DFT results

Formula & Symmetry & Method & Work function [eV] \\
\hline
(2$\bar{1}$$\bar{1}$1)-oriented HgCs$_{6}$O$_{2}$ surface & P$\bar{3}$1m & r2SCAN+rVV10 & 1.8 \\